Simulation summary

According to r2SCAN meta-GGA, InKTe2 [I4/mcm] has a formation energy of -0.9 eV/atom.